First-principles data

Within DFT (LDA), IrMn8 in #139 (remark: not the ground state; doubtful) is found to have a near-Fermi-level density of states (DOS, window half-width ≈ 0.2 eV) of 1.470 states/eV per atom. K5AtCl4 in R-3m was studied in r²SCAN+rVV10, where its average atomic basin volume of potassium from Bader analysis equals 21.8 Å3, its average atomic basin volume of astatine from Bader analysis equals 60.3 Å3 and its average atomic basin volume of chlorine from Bader analysis equals 40.3 Å3. Within r²SCAN and r²SCAN+rVV10, Y5AgSe8 in #216 (remark: signs depend on the cell's orientation) is found to have an electro-optical coefficient r41 of -0.15 pm/V. Zr2CrPd in P4/mmm was studied in DFT-r2SCAN (remark: metallic, and in good metals electrons carry most of the heat), where its bulk-to-shear modulus ratio equals 2.51, its P-wave velocity VP equals 4.76 km/s, its speed of sound (transverse waves) equals 2.43 km/s, its Debye sound velocity vD equals 2.72 km/s, its Debye characteristic temperature equals 308 K and its minimum phonon thermal conductivity equals 0.77 W/(m·K). Within r²SCAN+rVV10, CrTe3 in #14 is found to have an electron effective mass m* of 0.84 m_0. The (010) facet of SrLaAgSTe2 in #63 (14.4 Å slab) was studied in r²SCAN+D3(BJ)-ATM, where its computed smallest valence-to-conduction band gap at the same k-point equals 1.526 eV. RhPdP in #129 was studied in DFT-r2SCAN, where its mean atoms-in-molecules (AIM) charge on Rh equals -0.10 e, its mean atoms-in-molecules (AIM) charge on Pd equals 0.05 e and its mean atoms-in-molecules (AIM) charge on P equals 0.05 e. Within DFT-HSE06, TiNbN in P3m1 is found to have a computed band gap Eg of 0.00 eV. Within OFR2, ScCdGa in #187 is found to have a computed band gap Eg of 0.00 eV. Within r²SCAN+rVV10, Ba2MnNpS5 in #36 is found to have a computed band gap Eg of 1.12 eV. Within DFT-r2SCAN, Ti4TaNi5Sn5 in #160 is found to have a ⟨ε2^inter⟩ (800–2500 nm) of 3.9. RuSn2 in #140 (biaxial ε∥ = +2%, (110) plane) was studied in DFT-r2SCAN, where its lowest optical-branch frequency at the BZ center (negative for an imaginary mode) equals 71.82 cm⁻¹. The (010) facet of Co3NiIr2 in #6 was studied in DFT-r2SCAN, where its r²SCAN adsorption energy E_ads of molecularly adsorbed H2O equals -0.47 eV. Fe vacancy in FeAs2 in Pnnm was studied in r²SCAN with HSE06 band edges, where its unpaired-spin count for q = +1 equals 1 and its unpaired-spin count for q = -1 equals 1. Mg12Ga6Al in R-3 was studied in DFT-r2SCAN, where its plasma frequency equals 5.31 eV, its RMS Fermi velocity equals 8.07 ×10⁵ m/s, its ρλ equals 14.9 ×10⁻¹⁶ Ω m², its minimum plasma energy ħω_p equals 5.26 eV, its largest intraband plasma frequency equals 5.41 eV and its ρλ product along the best axis equals 14.2 ×10⁻¹⁶ Ω m². Within r²SCAN+U and HSE06, CaMnP2O7 in #2 is found to have a position of the strongest infrared absorption band of 1131 cm⁻¹, a band strength A of the most intense IR absorption of 1263 km/mol, a sum of IR intensities of 7454 km/mol and a maximum polar LO phonon wavenumber of 1234 cm⁻¹. The (001) facet of Rb7Cu6O13 in #63 was studied in r²SCAN+U, where its surface energy equals 0.25 J m-2. Within PBEsol+SOC, the (100) facet of RuCo4Ni2 in #107 (3.8 Å slab) is found to have a surface energy of 2.83 J m-2. Within DFT-r2SCAN, Cu3CoS4 in #121 is found to have a T_lum (film thickness 10 nm) of 53 %, a bandwidth of hyperbolic dispersion of 0.00 eV and a ⟨ε2^inter⟩ (800–2500 nm) of 11. A random mixed crystal of Mg0.75Cu0.25O in #225 was studied in DFT-r2SCAN, where its energy of mixing equals 13.8 meV atom⁻¹, its alloy interaction parameter equals 0.147 eV per shared site and its ρ_calc equals 4.44 g/cm^3. Within DFT-r2SCAN, Cu2AlSe3 in #9 is found to have a Cu 3d PDOS at EF (states/eV/Cu atom) of 0.63, an Al 3p PDOS at EF (states/eV/Al atom) of 0.049 and a Se 4p PDOS at EF (states/eV/Se atom) of 0.57. Within HSE06 + spin-orbit coupling, electrons in the conduction band of Cd(N2H5)2(SO4)2 in #2 is found to have a Seebeck coefficient α for a doping density of 1e+18/cm³ at 900 K of -614 μV K⁻¹, a Seebeck coefficient α for a doping density of 1e+19/cm³ at 900 K of -417 μV K⁻¹, a Seebeck coefficient α for a doping density of 1e+20/cm³ at 900 K of -225 μV K⁻¹ and a Seebeck coefficient α for a doping density of 1e+21/cm³ at 900 K of -72 μV K⁻¹. HfPdCuAl in P-6m2 was studied in DFT-r2SCAN, where its real permittivity ε′ at 633 nm equals 5.0 and its imaginary part of the dielectric function at 633 nm equals 14. Within DFT-r2SCAN, CaAl3 in #63 is found to have a ρ_calc of 2.28 g/cm^3, a cohesive energy of 3.46 eV/atom and a D(EF) of 0.325 per eV per atom. Ni9Pd2Pt in #123 was studied in DFT-r2SCAN, where its nearest-neighbour spacing d(Ni–Ni) equals 2.55 Å, its shortest Ni–Pd distance equals 2.55 Å and its shortest Ni–Pt distance equals 2.56 Å. Within r²SCAN+rVV10, a-(TiO2)0.795(La2O3)0.205 (remark: a learned potential made the glass; this method failed its lab check; its conductivities tend to be low) is found to have a vibrational thermal conductivity at 600 K in the Allen–Feldman model of 1.05 W/(m·K). Within DFT-r2SCAN, Ni7SnP2 in #139 is found to have an absorptive part of the interband relative permittivity at 3 eV of 8.6 and an absorptive part of the interband relative permittivity at 5 eV of 5.9. SrAu2(SO4)4 in #15 was studied in DFT-r2SCAN, where its G equals 12.4 GPa, its elastic modulus (E) equals 31.6 GPa, its Poisson's coefficient ν equals 0.28, its ρ_calc equals 3.90 g/cm^3, its bulk modulus (K) equals 17.2 GPa and its universal elastic anisotropy index equals 4.2. YSc2P3 in #71 was studied in DFT-r2SCAN, where its worst-axis resistivity scaling figure of merit ρ0 × λ equals 62.6 ×10⁻¹⁶ Ω m². ScZr4Pt5Sn5 in #160 was studied in DFT-r2SCAN, where its ⟨ε2^inter⟩ (800–2500 nm) equals 3.7. Within r²SCAN+rVV10, AgCuZnSnTe4 in I-4 is found to have a bulk modulus of 50 GPa. Within r²SCAN+rVV10, CsNa2PuI6 in #146 is found to have a magnetic moment per atom of 0.50 μ_B/atom.